Calculated properties

Q: What does r²SCAN+D4 give for C15 TaCo2?
A: The magnetic moment is 3.11 μB per formula unit.

Task: estimate the PBEsol+SOC result for Rh2Co4AlGa5 (space group I4/mmm) (remark: another spin order may be lower).
Answer: magnetic moment 0.81 μB per formula unit

Task: estimate the vdW-DF-C09 result for Ni7Ge (space group Fm-3m).
Answer: magnetic moment 2.42 μB per formula unit

Q: What does r²SCAN+rVV10 give for CdZnP2S6 (space group R3)?
A: The magnetic moment is 0.00 μB per formula unit.

Task: estimate the HSE06+D3 result for α-ZrNCl (space group Pmmn).
Answer: magnetic moment 0.00 μB per formula unit

Task: estimate the AM05 result for LaPtNi4 (space group Cmmm).
Answer: magnetic moment 0.99 μB per formula unit

Q: What does r2SCAN give for YPuAs2 (space group R-3m)?
A: The magnetic moment is 0.00 μB per formula unit.

Task: estimate the r²SCAN+rVV10 result for MgHg2ZnTe4 (space group I-4).
Answer: magnetic moment 0.00 μB per formula unit

Q: What does r2SCAN give for Au2RuMoO6 (space group Pm) (remark: the magnetic order is undecided)?
A: The magnetic moment is 0.63 μB per formula unit.

Task: estimate the r²SCAN+rVV10 result for CaHBr (space group P4/nmm).
Answer: magnetic moment 0.00 μB per formula unit

Task: estimate the r2SCAN result for NiPt2 (space group Fm-3m) (remark: another spin order may be lower).
Answer: magnetic moment 2.12 μB per formula unit

Task: estimate the r2SCAN result for CoGe2 (space group Cmce).
Answer: magnetic moment 0.00 μB per formula unit